Formula, Space group, Theory, Result
CSi5, "P3m1, trigonal", PBE, cell volume V (6 atoms) 101.9 Å³; volume per atom 16.99 Å³
Mo2TiS6, "Cm, monoclinic", r2SCAN+D3(BJ), unit cell volume (18 atoms) 325.1 Å³; volume per atom 18.06 Å³
Sr2Ag2PAs, P-6m2, PBEsol, unit cell volume (6 atoms) 139.8 Å³
SnCoCuSe4, "Imma, orthorhombic", HSE06, cell volume V (Z = 4) 585.3 Å³
SiO2, "I4_1/amd, tetragonal", BKS (force field), cell volume V 98.37 Å³; number of atoms in the cell 12
VCo2Cu, Fm-3m, r2SCAN, conventional cell volume 182.4 Å³; number of atoms in the cell 16; volume per atom 11.40 Å³
GaInN2, "R3m, rhombohedral", PBEsol, unit cell volume (hexagonal axes) 160.3 Å³; number of formula units Z 3
Sc4S3, "Cmmm, orthorhombic", MACE-MPA-0 (machine-learned potential), volume of the unit cell 268.6 Å³; number of formula units Z 2
TaLaSe4, "Cmc2_1, orthorhombic", SG4, unit cell volume (Z = 4) 592.8 Å³
Zn2ScSbO6, R3, HSE06, volume of the conventional unit cell (hexagonal axes) 332.4 Å³; number of formula units Z 3
In5AsSb4, "R3m, rhombohedral", r2SCAN, cell volume (hexagonal axes) 1016 Å³; number of formula units Z 3; volume per atom 33.88 Å³
Zn5Sb2Br4, C2, r2SCAN+rVV10, conventional cell volume (22 atoms) 622.4 Å³
TaVO5, Pm, LDA, cell volume (7 atoms) 83.41 Å³
LiH3NBr, "P2_1, monoclinic", PBEsol, conventional cell volume (Z = 2) 156.5 Å³; volume per atom 13.05 Å³
InRh3, "I4/mmm, tetragonal", r2SCAN, volume of the conventional unit cell 120.5 Å³; number of formula units Z 2; volume per atom 15.06 Å³
CoMgO2, "P3m1, trigonal", rigid-ion Morse (force field), volume of the unit cell 144.3 Å³; number of formula units Z 3; volume per atom 12.02 Å³
TiZrO4, "Pmn2_1, orthorhombic", PET-MAD-S 1.6 (machine-learned potential), conventional cell volume 226.7 Å³; number of atoms in the cell 12
RuFeF6, "P-1, triclinic", r2SCAN+rVV10, cell volume 205.9 Å³; number of formula units Z 2; volume per atom 12.87 Å³
pyrite-type AuSb2, -, MACE-MPA-0 (machine-learned potential), unit cell volume (12 atoms) 311.9 Å³; volume per atom 25.99 Å³
SrSe3, "P-42_1m, tetragonal", r2SCAN, unit cell volume 210.4 Å³; number of atoms in the cell 8
rock-salt ZrC, Fm-3m, rev-vdW-DF2, unit cell volume (Z = 4) 103.6 Å³
B2 PdCu, Pm-3m, r2SCAN, unit cell volume (Z = 1) 26.46 Å³; volume per atom 13.23 Å³
Cs2V2As2S, Cmmm, r2SCAN+rVV10, conventional cell volume 753.5 Å³; number of formula units Z 4
perovskite TaKO3, -, PET-OMAD-S (machine-learned potential), unit cell volume (5 atoms) 63.28 Å³; volume per atom 12.66 Å³
RuTiSi, "Pnma, orthorhombic", PBE, unit-cell volume 174.9 Å³; number of atoms in the cell 12; volume per atom 14.57 Å³
In3P2As, "Pmm2, orthorhombic", PBEsol, conventional cell volume (12 atoms) 315.6 Å³
Mg2AsP7, "P1, triclinic", PBEsol, unit cell volume (10 atoms) 197.8 Å³
GaV4SiN2, "P-6m2, hexagonal", r2SCAN, conventional cell volume 90.17 Å³; number of formula units Z 1; volume per atom 11.27 Å³
VLiSiO5, "P2_1/m, monoclinic", r2SCAN, unit-cell volume 180.0 Å³; number of atoms in the cell 16; volume per atom 11.25 Å³
La2CF, "R-3m, rhombohedral", LDA, "unit cell volume (hexagonal axes, Z = 3) 219.8 Å³; volume per atom 18.32 Å³"
VAgGa2, P4/mmm, HISS+SOC, unit cell volume (4 atoms) 60.00 Å³; volume per atom 15.00 Å³
PbHgMg2, "Fm-3m, cubic", r2SCAN+D3(BJ), unit-cell volume 360.8 Å³; number of atoms in the cell 16